Simulation summary

## Au2HfTe3 (C2/m)
r2SCAN+rVV10 results
mean atoms-in-molecules (AIM) basin volume for Au: 24.3 Å3
mean atoms-in-molecules (AIM) basin volume for Hf: 14.6 Å3
mean atoms-in-molecules (AIM) basin volume for Te: 32.6 Å3